compound & symmetry & method & E$_{vac}$ − E$_{VBM}$ (HSE06) [eV] & electron affinity χ of the lowest-energy surface calculated with HSE06 [eV] \\
\hline
ZnInGaO$_{4}$(001) & P2$_{1}$/m & HSE06, as a correction to r²SCAN+rVV10 & 7.41 & 4.49 \\